Within r²SCAN+rVV10, C4H12AuN (P4/nmm) is found to have a nearest neighbours (H–C) of 1.09 Å, a nearest neighbours (N–C) of 1.49 Å and a nearest neighbours (Au–C) of 3.59 Å. Within MACE-MPA-0 (machine-learned potential), monoclinic AsNa₂S₄Sc (P2/m) (remark: without LO-TO splitting) is found to have a top optical phonon of 296 cm⁻¹. KP3O8 (P-3) was studied in r²SCAN shifted to the HSE06 gap, where its refractive index at long wavelengths equals 1.59, its electronic permittivity equals 2.52, its refractive index at 589 nm equals 1.60, its birefringence at long wavelengths equals 0.023, its birefringence at 589 nm equals 0.025 and its Abbe number equals 86. Cu$_{4}$SrBaSi$_{2}$ (No. 187) was studied in DFT-r2SCAN, where its energy of formation equals -0.30 eV per atom. Within DFT-r2SCAN, OsNiBa$_{2}$O$_{6}$ (No. 164) is found to have an energy of formation of -2.07 eV per atom. Within r²SCAN+rVV10, Pr(NO3)3·6H2O (P-1) is found to have an electrons per atom (filled shells, O 2p) of 4.7 and a band centre from the valence band top (filled shells, O 2p) of -3.20 eV. Cu$_{2}$AgPTe$_{4}$ (No. 121) was studied in WC, where its volume equals 27.1 Å³ per atom. Within DFT-r2SCAN, the $\mathrm{V_{Hf}}$–$\mathrm{W_{Hf}}$ pair in monoclinic hafnia (remark: W_Hf–v_Hf can rearrange into a lower defect) is found to have a metastable transition level above valence band (-1/-2) of 0.73 eV. Within r²SCAN+rVV10, La4BiPS2 (P2/m) (remark: metallic, and in good metals electrons carry most of the heat) is found to have a bulk over shear modulus of 1.78, a longitudinal sound speed of 4.53 km/s, a transverse sound speed of 2.57 km/s, a mean sound speed of 2.85 km/s, a Debye temperature of 278 K and a minimum lattice thermal conductivity of 0.58 W/(m K). Within DFT-r2SCAN, niocalite NbCa$_{7}$Si$_{4}$O$_{17}$F (remark: signs depend on the cell's orientation) is found to have a piezoelectric stress coefficient (e31) of 0.11 C/m², a piezoelectric stress coefficient (e32) of -0.08 C/m², a piezoelectric stress coefficient (e33) of 0.29 C/m² and a piezoelectric stress coefficient (e35) of 0.00 C/m². Within DFT-r2SCAN, β-boron trioxide (remark: signs depend on the cell's orientation) is found to have a second-harmonic coefficient (d33) of 0.99 pm/V, a second-harmonic coefficient (d31) of -0.73 pm/V and a second-harmonic coefficient (d32) of -0.60 pm/V. Within DFT-r2SCAN, Y$_{6}$N$_{3}$SeS$_{2}$ (No. 12) is found to have an interband ε2 (0.5 eV) of 1.2, an interband ε2 (0.75 eV) of 3.9, an interband ε2 (1 eV) of 10, an interband ε2 (1.25 eV) of 5.0, an interband ε2 (1.5 eV) of 9.7 and an interband ε2 (2 eV) of 3.9.